Simulation summary

At the PBEsol level, MgHf3N (Cmcm) shows a bulk modulus K of 121 GPa. According to PET-OMat-S (machine-learned potential), SrTa2Pt2 (I4/mmm) has a bulk modulus K of 99 GPa. At the r2SCAN level, Ca9Fe2N8 (C2/m) shows a bulk modulus K of 57 GPa. At the r2SCAN+rVV10 level, monoclinic La6GeBi2Te3 (C2/m) shows a bulk modulus K of 57 GPa. At the r2SCAN level, rhombohedral Fe2Co2Al (R-3m) shows a bulk modulus K of 183 GPa. According to r2SCAN, rhombohedral Ho2W3O12 (R-3c) has a bulk modulus K of 50 GPa. According to HSE12s, orthorhombic ScCuAlSn (Pmmm) has a bulk modulus K of 86 GPa. According to r2SCAN, rhombohedral magnesium hexafluorotitanate (R-3) has a bulk modulus K of 17 GPa. According to r2SCAN+rVV10, tetragonal La2ZnSb4 (P-4m2) has a bulk modulus K of 63 GPa. At the r2SCAN level, cubic Na12Mg8GeTe12 (Im-3) shows a bulk modulus K of 21 GPa. At the r2SCAN level, monoclinic SrAu3Sn2 (C2/m) shows a bulk modulus K of 71 GPa. At the r2SCAN level, Si3P3H (Pnma) shows a bulk modulus K of 13 GPa. At the r2SCAN level, CaCu4Au3O12 (Im-3) shows a bulk modulus K of 185 GPa. At the r2SCAN level, hexagonal Th5Pb3 (P63/mcm) shows a bulk modulus K of 74 GPa. At the r2SCAN level, Ce2CdN2Se2 (P42/nmc) shows a bulk modulus K of 76 GPa. At the r2SCAN level, cubic YCu6O8I (Fm-3m) shows a bulk modulus K of 155 GPa.